Computed values

formula, symmetry, theory, remark, B/G, P-wave velocity VP [km/s], transverse acoustic velocity [km/s], Debye velocity [km/s], Debye temperature θD [K], glass limit of κ_lat [W/m-K]
Lu15ScO24, C2, DFT (r2SCAN), -, 2.19, 5.36, 2.86, 3.19, 396, 1.1
orthorhombic Al₃Au₃La, Pmmn, DFT (r2SCAN), "metallic, and in good metals electrons carry most of the heat", 3.00, 3.96, 1.90, 2.14, 237, 0.60
hexagonal Bi₂CuSr₆, P-62m, r2SCAN+rVV10, "metallic, and in good metals electrons carry most of the heat", 1.59, 3.16, 1.85, 2.05, 183, 0.34
rhombohedral Sc₈P₃NS₃, R-3m, DFT (r2SCAN), "metallic, and in good metals electrons carry most of the heat", 1.42, 7.44, 4.49, 4.96, 559, 1.3
ε-Cu₃Sb, -, DFT (r2SCAN), "metallic, and in good metals electrons carry most of the heat", 3.87, 3.84, 1.68, 1.90, 232, 0.67
cubic InZnAgPd, F-43m, DFT (r2SCAN), "metallic, and in good metals electrons carry most of the heat", 5.59, 3.87, 1.47, 1.67, 195, 0.58
orthorhombic Rh₅Hf, Cmmm, DFT (r2SCAN), "metallic, and in good metals electrons carry most of the heat", 1.99, 5.63, 3.09, 3.44, 419, 1.1
Pt2MnSi, Cmcm, DFT (r2SCAN), "metallic, and in good metals electrons carry most of the heat", 2.84, 4.54, 2.22, 2.50, 302, 0.83
orthorhombic GaFeMgO₄, Imma, r2SCAN+U, -, 2.26, 7.72, 4.07, 4.55, 617, 1.8
orthorhombic HgCu₂GeTe₂S₂, Fmm2, DFT (r2SCAN), -, 2.68, 3.75, 1.87, 2.10, 216, 0.50
orthorhombic Cu₅Si, Amm2, DFT (r2SCAN), "metallic, and in good metals electrons carry most of the heat", 3.43, 5.22, 2.39, 2.69, 354, 1.1
cubic AlCrTa₆, Pm-3, DFT (r2SCAN), "metallic, and in good metals electrons carry most of the heat", 2.02, 4.68, 2.56, 2.85, 329, 0.82
tetragonal CaRbAs, P4/nmm, r2SCAN+rVV10, -, 2.02, 3.54, 1.93, 2.16, 197, 0.39
Fe4OF6, C2/c, r2SCAN+U, -, 3.09, 6.01, 2.86, 3.21, 423, 1.3
tetragonal SnAu₄Ag₃, I4/mmm, DFT (r2SCAN), "metallic, and in good metals electrons carry most of the heat", 6.34, 3.14, 1.14, 1.29, 146, 0.44
perovskite RhEuO₃, -, DFT (r2SCAN), -, 2.78, 5.84, 2.88, 3.23, 422, 1.2
rhombohedral ZrLaP₂, R-3m, DFT (r2SCAN), "metallic, and in good metals electrons carry most of the heat", 1.63, 5.95, 3.45, 3.83, 404, 0.90
monoclinic Ga₂AgCa₈, C2/m, DFT (r2SCAN), "metallic, and in good metals electrons carry most of the heat", 1.68, 4.15, 2.39, 2.65, 250, 0.50
tetragonal ZnAu₂Sr₅, I4/mcm, DFT (r2SCAN), "metallic, and in good metals electrons carry most of the heat", 2.14, 2.85, 1.53, 1.71, 156, 0.31
HfZr2In3, Cmmm, DFT (r2SCAN), "metallic, and in good metals electrons carry most of the heat", 1.80, 4.46, 2.52, 2.80, 299, 0.68
PrMgSn, Pnma, DFT (r2SCAN), "metallic, and in good metals electrons carry most of the heat", 1.58, 4.28, 2.51, 2.78, 274, 0.57
cubic AlRuCoZr, F-43m, DFT (r2SCAN), -, 1.53, 6.25, 3.69, 4.09, 499, 1.3
tetragonal In₁₂AgCa₃, P4/mmm, DFT (r2SCAN), "metallic, and in good metals electrons carry most of the heat", 2.39, 3.19, 1.65, 1.85, 188, 0.42
trigonal Fe₃TiSi₂, P-3m1, DFT (r2SCAN), -, 1.53, 8.36, 4.94, 5.47, 736, 2.1